Simulation summary

K<sub>2</sub>Am<sub>3</sub>O<sub>6</sub> (C2/m) was studied in r²SCAN, where its abs(m<sub>spin</sub>) on Am (SOC) equals 4.97 μ_B and its total spin moment (SOC included) equals 16.50 μB per formula unit.

Rb4CdPu3O12 (Im-3m) was studied in r²SCAN, where its abs(m<sub>spin</sub>) on Pu (SOC) equals 1.83 μ_B and its total spin moment (SOC included) equals 5.65 μB per formula unit.

Within r²SCAN, HfVAl (Cmcm) is found to have an abs(m<sub>spin</sub>) on V (SOC) of 1.49 μ_B.

Within r2SCAN+U, Mn<sub>3</sub>FeSn<sub>2</sub>(PO<sub>4</sub>)<sub>6</sub> (P1) is found to have an abs(m<sub>spin</sub>) on Fe (SOC) of 3.95 μ_B and a total spin moment (SOC included) of 9.00 μB per formula unit.

Within r²SCAN, SrEuHf<sub>2</sub>O<sub>6</sub> (Cmmm) is found to have an abs(m<sub>spin</sub>) on Eu (SOC) of 6.76 μ_B.

Hf<sub>2</sub>Co<sub>2</sub>Si (Cmmm) was studied in r²SCAN, where its abs(m<sub>spin</sub>) on Co (SOC) equals 0.92 μ_B.

Within r²SCAN, TaMnIrZn (I-4m2) is found to have an abs(m<sub>spin</sub>) on Mn (SOC) of 3.67 μ_B.

Within r2SCAN+rVV10, YICl (C2/m) is found to have an abs(m<sub>spin</sub>) on Y (SOC) of 0.35 μ_B.

Pb2Mn(HF2)F8 (P-1) was studied in r2SCAN+U, where its abs(m<sub>spin</sub>) on Mn (SOC) equals 2.48 μ_B.

Ti<sub>3</sub>Pt<sub>2</sub>In<sub>3</sub> (P-62m) was studied in r²SCAN, where its abs(m<sub>spin</sub>) on Ti (SOC) equals 0.49 μ_B and its total spin moment (SOC included) equals 0.48 μB per formula unit.

Within r²SCAN, Hf<sub>3</sub>Zr<sub>2</sub>Fe<sub>2</sub> (C2/m) is found to have an abs(m<sub>spin</sub>) on Fe (SOC) of 1.14 μ_B.

Within r²SCAN, Ta<sub>4</sub>Fe<sub>2</sub>N (Fd-3m) is found to have an abs(m<sub>spin</sub>) on Fe (SOC) of 2.36 μ_B and a total spin moment (SOC included) of 4.49 μB per formula unit.

Within r2SCAN+rVV10, Na₃Ca₂USe₆ (C2/m) is found to have an abs(m<sub>spin</sub>) on U (SOC) of 1.22 μ_B.

Within r²SCAN, Pu2Ir3Si (R-3m) is found to have an abs(m<sub>spin</sub>) on Pu (SOC) of 4.12 μ_B.

PuZnPO (R-3m) was studied in r²SCAN, where its abs(m<sub>spin</sub>) on Pu (SOC) equals 4.15 μ_B.

Within r²SCAN, La2Mg4CoPt (Amm2) is found to have an abs(m<sub>spin</sub>) on Co (SOC) of 1.64 μ_B and a total spin moment (SOC included) of 1.29 μB per formula unit.

TiTa3 (P4/mmm) was studied in r²SCAN, where its abs(m<sub>spin</sub>) on Ti (SOC) equals 0.64 μ_B.

Within r2SCAN+U+rVV10, TlBiCo2Cl8 (R-3) is found to have an abs(m<sub>spin</sub>) on Co (SOC) of 2.55 μ_B.

Yb<sub>2</sub>SnNbO<sub>6</sub> (C2/m) was studied in r²SCAN, where its abs(m<sub>spin</sub>) on Yb (SOC) equals 0.40 μ_B and its total spin moment (SOC included) equals 0.74 μB per formula unit.

Within r2SCAN+rVV10, Y<sub>6</sub>CrBi<sub>2</sub> (P-62m) is found to have an abs(m<sub>spin</sub>) on Cr (SOC) of 3.61 μ_B and a total spin moment (SOC included) of 0.81 μB per formula unit.

Tl<sub>2</sub>SrPuS<sub>4</sub> (P2/m) was studied in r2SCAN+rVV10, where its abs(m<sub>spin</sub>) on Pu (SOC) equals 3.86 μ_B.

Tl<sub>2</sub>Ac<sub>2</sub>NpS<sub>6</sub> (C2/m) was studied in r2SCAN+rVV10, where its abs(m<sub>spin</sub>) on Np (SOC) equals 2.79 μ_B.

Within r2SCAN+rVV10, La6CoBi2 (Amm2) is found to have an abs(m<sub>spin</sub>) on Co (SOC) of 1.15 μ_B and a total spin moment (SOC included) of 1.37 μB per formula unit.

Ba<sub>3</sub>YIr<sub>2</sub>O<sub>9</sub> (P-3m1) was studied in r²SCAN, where its abs(m<sub>spin</sub>) on Ir (SOC) equals 0.56 μ_B and its total spin moment (SOC included) equals 2.58 μB per formula unit.